Computed values

GaVO4 [I-4] by r2SCAN meta-GGA (remark: with a line 89% as strong at 309 cm⁻¹) -> Raman shift of the strongest line from 120 to 400 cm⁻¹ 283 cm^-1